DFT results

With PET-OMat-S (machine-learned potential), we obtain for Sn2Ge3SeTe4 in Imm2 a formation energy of -0.18 eV per atom. With r²SCAN+rVV10, we obtain for InSn2Bi in P4/mmm a colour CIELAB (L*) of 91, a colour CIELAB (a*) of 2, a colour CIELAB (b*) of -3 and a colour CIELAB (C*) of 3.